Computed values

Formula	Symmetry	Theory	Longitudinal sound speed in the polycrystalline material [km/s]	Shear sound speed (polycrystalline) [km/s]	Debye characteristic temperature from elastic data [K]	experiment
Ba$_3$SrF$_8$	Pm$\bar{3}$m	DFT (PBEsol)	4.555	2.373	299.6	-
Li$_2$ZnGe	F$\bar{4}$3m	PET-OMAD-S (machine-learned potential)	4.583	2.688	368.1	-
fluorite-type BaCl$_2$	-	PET-OMAD-S+D3(BJ) (machine-learned potential)	3.510	1.459	157.0	-
zinc-blende GaSb	F-43m	DFT (PBEsol)	4.054	2.331	252.2	longitudinal speed of sound 4.26 km/s (298 K), transverse speed of sound 2.52 km/s, Debye temperature 265 K (bulk value)